Calculated properties

Q: What does self-consistent phonons (a learned potential corrected by r2SCAN+rVV10, on DFT's structure as the potential relaxed it when warm) give for NaPrF4 [P3] (temperature: 300)?
A: The vibrational free energy at 300 K from SCPH with an r2SCAN-corrected potential is 9.0 meV atom⁻¹, the SCPH vibrational entropy S_vib at 300 K (r2SCAN-corrected potential) is 150.0 J/(mol K), the lowest temperature of dynamical stability from SCPH with an r2SCAN-corrected MLIP is 0.0 K and the anharmonicity score at 300 K for classical nuclei from SCPH with an r²SCAN-corrected ML potential is 0.25.

Q: What does GGA-PBEsol give for beta-Pd3Mg?
A: The lowest optical phonon frequency at Γ (imaginary shown as negative) is 140.7 cm-1, the mean coefficient of linear thermal expansion at T = 300 K is 11.89 ×10⁻⁶ K⁻¹, the mode-averaged Grüneisen parameter at T = 300 K is 2.020, the constant-pressure heat capacity at 300 K is 98.60 J/(mol K) and the entropy (298.15 K) is 136.80 J/(mol K).

Task: estimate the a learned potential, harmonic, on a structure that the potential relaxed and DFT didn't result for K2Pb2Se3 [R3].
Answer: ω_upper/ω_lower of the lowest phonon gap (MLIP, 1 if none) 1, zero-point energy from a machine-learned potential 18.4 meV atom⁻¹ and vibrational entropy at 298 K by a learned potential 329.0 J/(mol K)

Q: What does PBEsol, harmonic give for KCdP [P63/mmc] (element: K)?
A: The top-to-bottom frequency ratio of the lowest-lying gap in the PBEsol phonon spectrum (1 when there is no gap) is 1.65, the zero-point vibrational energy calculated with PBEsol is 26.2 meV atom⁻¹, the phonon entropy at 298 K calculated with the PBEsol functional is 119.7 J/(mol K), the normalized first moment of the K partial phonon DOS (PBEsol) is 105 cm-1, the PBEsol average force constant of potassium is 27 N/m and the 1D u_rms (K, 0 K, PBEsol) is 0.0664 Å.